First-principles data

r2SCAN+rVV10 gives TaNi2Se2S in P21/m an ε′(633 nm) of 11 and an imaginary relative permittivity (2nk) at 633 nm of 10.
DFT (r2SCAN) predicts that ordered Sr0.5Ca0.5TiGeO5 in P21, no. 4 has a stiffness coefficient c11 of 191 GPa, a stiffness coefficient c12 of 72.9 GPa, a stiffness coefficient c13 of 62.8 GPa, a stiffness coefficient c22 of 271 GPa, a stiffness coefficient c23 of 77.0 GPa and a stiffness coefficient c33 of 205 GPa.
DFT (r2SCAN) gives V3GaO8 in Cm (spins alternating (010) planes) a cell volume per atom of 11.3 A^3/atom.
DFT (r2SCAN) predicts that Sc3HfZr4N8 in R-3m has a DOS at the Fermi level (SOC included) of 0.24 per eV per atom and a cohesion energy calculated with SO coupling of 6.98 eV/atom.
DFT (r2SCAN) predicts that CrGa2TeO8 in Cmmm, no. 65 has a ρ_calc of 6.047 g/cc, an average nearest-neighbor distance ⟨dNN⟩ of 1.910 Å, a cell length a of 6.284 Å, a cell length b of 6.524 Å, a lattice parameter c of 5.989 Å and a mean distance between the gallium site and the 6 closest atoms of 1.977 Å.
DFT (r2SCAN) predicts that ScYLa in P4/nmm, no. 129 has an average Bader volume per La atom of 37.7 Å^3, an average Bader volume per Y atom of 29.6 Å^3 and an average Bader volume per Sc atom of 29.8 Å^3.
hybrid DFT (HSE06) predicts that corundum-type lutetium sulfide has a heat of formation of -2.23 eV/atom.
r2SCAN+rVV10 predicts that Sr3RhSb2 in Pnma has a heat of formation of -1.00 eV/atom.
r2SCAN+U gives Ge2VO6 in C2/c, no. 15 (remark: without LO-TO splitting) a highest Γ-point phonon frequency of 983 cm-1.
r2SCAN+rVV10 predicts that V2P4S13 in P-1, no. 2 has a computed direct gap Eg^dir of 0.84 eV.
r2SCAN+rVV10 predicts that KLiPaSe3 in P21/m has a magnitude of the Li quadrupole coupling constant of 0.043 MHz and a highest NQR transition frequency for Li of 0.023 MHz.
r2SCAN with HSE06 band edges predicts that PtBi2 on 4H-SiC(000-1) (remark: this method failed its lab check) has a ΦBn of 1.33 eV and a ΦBp of 1.80 eV.